* In0.75Ga6.25Te10 [R32, No. 155], random-alloy phase: r²SCAN+rVV10 volume per atom 32.0 Å^3/atom
* triclinic Co2Fe3SbP6O24 [P1, No. 1]: r²SCAN+U volume per atom 12.2 Å^3/atom